Simulation summary

Within MN15-L, Pb4P2IBr (P2/m, No. 10) (keeping the Ba4P2IBr lattice) (remark: doubtful: the gap is so narrow that the bands may be crossed or inverted) is found to have a computed band gap of 0.11 eV.